Simulation summary

| crystal | space group | method | Vzz(Ca) [×10²¹ V/m²] |
|---|---|---|---|
| Sr-Ca-Rh compound Sr3CaRh8 | R3m, no. 160 | r²SCAN | -0.03 |